First-principles data

## Y6RhBi2 [P-62m]
r2SCAN+rVV10 results
shear modulus: 34.4 GPa
Young's modulus: 87.8 GPa
Poisson ratio: 0.27
density: 6.96 g/cm³
hydrostatic bulk modulus: 65.0 GPa
universal anisotropy index: 0.22

## SrMgCo2Ge2 [P-3m1]
r²SCAN results
shear modulus: 51.9 GPa
Young's modulus: 124 GPa
Poisson ratio: 0.20
density: 5.64 g/cm³
hydrostatic bulk modulus: 68.1 GPa
universal anisotropy index: 0.73

## huntite-type LaSc3(BO3)4
r²SCAN results
shear modulus: 47.3 GPa
Young's modulus: 129 GPa
Poisson ratio: 0.37
density: 3.80 g/cm³
hydrostatic bulk modulus: 152 GPa
universal anisotropy index: 3.0
measured: LaSc3(BO3)4 (phase not stated): density = 3.8 g/cm³ (single crystal)

## WFeB2 [Amm2]
r²SCAN results
shear modulus: 172 GPa
Young's modulus: 428 GPa
Poisson ratio: 0.25
density: 11.6 g/cm³
hydrostatic bulk modulus: 278 GPa
universal anisotropy index: 0.41

## C6H15BaO13P3 [P-1]
r2SCAN+rVV10 results
shear modulus: 10.9 GPa
Young's modulus: 29.0 GPa
Poisson ratio: 0.33
density: 2.31 g/cm³
hydrostatic bulk modulus: 26.7 GPa
universal anisotropy index: 1.2

## Y8ZnSe4S3 [R-3m]
r²SCAN results
shear modulus: 45.4 GPa
Young's modulus: 115 GPa
Poisson ratio: 0.26
density: 5.35 g/cm³
hydrostatic bulk modulus: 80.4 GPa
universal anisotropy index: 1.2

## Rh3Pb2S2 [R-3m]
r²SCAN results
shear modulus: 45.2 GPa
Young's modulus: 117 GPa
Poisson ratio: 0.30
density: 9.82 g/cm³
hydrostatic bulk modulus: 94.6 GPa
universal anisotropy index: 0.07
measured: density = 9.74 g/cm³ (rhodplumsite, calculated from cell, X-ray)

## ZrCo2GaAl4 [I4/mmm]
r²SCAN results
shear modulus: 98.4 GPa
Young's modulus: 237 GPa
Poisson ratio: 0.20
density: 5.61 g/cm³
hydrostatic bulk modulus: 133 GPa
universal anisotropy index: 0.12

## Cs2MnInF6 [P42/mmc]
r²SCAN results
shear modulus: 20 GPa
Young's modulus: 53 GPa

## Na2Mn3Cl8 [R-3m]
r2SCAN+U results
shear modulus: 10.7 GPa
Young's modulus: 28.3 GPa
Poisson ratio: 0.32
density: 2.61 g/cm³
hydrostatic bulk modulus: 26.9 GPa
universal anisotropy index: 1.3

## Mg2PdAgGeSb [R3m]
r2SCAN+rVV10 results
shear modulus: 26 GPa
Young's modulus: 70 GPa

## HfFe2Si2 [Pbcm]
r²SCAN results
shear modulus: 104 GPa
Young's modulus: 260 GPa